Simulation summary

Zn5Te4Se (space group P3m1)
functional: r2SCAN with independent particles and HSE06's gap, where absorption reaches 1 per μm
remark: 0.47 eV above the gap
threshold energy hν for an absorption coefficient of 1 per micron: 2.01 eV

NdCu3Ga4O12 (space group No. 204)
functional: r2SCAN+U with independent particles and r2SCAN+U's gap, where absorption reaches 1 per μm
remark: by direct transitions alone, 0.04 eV above the indirect gap
threshold energy hν for an absorption coefficient of 1 per micron: 1.74 eV